r2SCAN gives Sr$_{2}$Cu$_{4}$SbAs$_{3}$ (P-4m2, #115) a ρ × λ (worst axis) of 73.4 ×10⁻¹⁶ Ω m².
r2SCAN+rVV10 predicts that a Ni$_{3}$C(01-12) [R-3c]/MgTi$_{2}$O$_{5}$(001) [Cmcm] junction (remark: this method failed a lab check: work of separation) has a work of separation (WoS) of 1.71 J m-2.
LDA predicts that VPdPt (Pmmm, #47) ((1,1) superlattice) has a mean atomic volume of 13.7 Å³/atom.
r2SCAN+rVV10 predicts that Ge$_{3}$AsTe$_{6}$ (P2$_{1}$/m, #11) has a ΔH$_{f}$ of 0.04 eV per atom.
r2SCAN predicts that BaTb$_{2}$ZnO$_{5}$ (Pnma, #62) (600 K) has a phonon frequency at 50% of cumulative κ$_{lat}$ (grain size 100 nm) of 56 1/cm and a phonon frequency at 90% of cumulative κ$_{lat}$ (grain size 100 nm) of 234 1/cm.
r2SCAN+rVV10 predicts that CaSnTe$_{2}$ (Fd-3m, #227) has a bulk elastic modulus of 43 GPa.
PBEsol predicts that InAl3P2As2 (P-4m2) (+1% uniaxial strain along [110]) (remark: without LO-TO splitting) has a highest optical phonon frequency at Γ of 415 1/cm.
r2SCAN gives In in dilute solid solution in Ni$_{11}$Ir$_{24}$In (Pmmm, #47) (remark: with the In on Ir) a dopant solution energy of 0.19 eV, a dopant solution energy at the solubility limit of 0.61 eV, a solute misfit volume ΔV of 4.9 Å3 and a binding energy of the impurity-vacancy pair of 0.15 eV.
HSE06 predicts that a Pd atom occupying an Al site (Pd$_\text{Al}$) in glassy AlO (atomic ratio Al:O = 40:60) (mean value for the sites sampled) (remark: this method failed its lab check; a learned potential made the glass) has a (2−/3−) defect level above the top of the valence band of 4.53 eV, a (2−/3−) defect level below the bottom of the conduction band of 0.93 eV, a (−/3−) defect level above the top of the valence band of 4.09 eV and a (−/3−) defect level below the bottom of the conduction band of 1.37 eV.
r2SCAN gives Nd(HCO$_{2}$)$_{3}$ (R3m, #160) a highest linear electro-optical (Pockels) coefficient of 3.60 pm/V, a (n³r)_max of 18.1 pm/V and a largest n³r divided by the dielectric constant along the field of 2.49 pm/V.
r2SCAN with HSE06 band edges gives a Nb atom occupying a Si lattice site (Nb$_\text{Si}$) in Cd$_{2}$Si$_{2}$AsP$_{3}$ (C2, #5) a number of unpaired electrons per defect of charge +1 of 0.00, a number of unpaired electrons per defect of charge 0 of 1 and a number of unpaired electrons per defect of charge -1 of 2.
r2SCAN with HSE06 band edges gives an Y$_{5}$Si$_{3}$ contact on 4H-SiC(0001) (remark: this method failed its lab check) a φ$_{Bn}$ of 1.09 eV and a φ$_{Bp}$ of 2.05 eV.